DFT results

Formula  Space group  Case  Functional  Computed LDA band gap [eV]
CsMnTe2  I-4m2  compare: mixture  LDA  0.00
cubic Zr8P7  #225  compare: mixture  LDA  0.00
monoclinic SiPN3  #9  compare: mixture  LDA  4.26
LiCa2Tl  Fm-3m  compare: elements  LDA  0.00
rhombohedral LiAlC2O6  #148  compare: mixture  LDA  4.65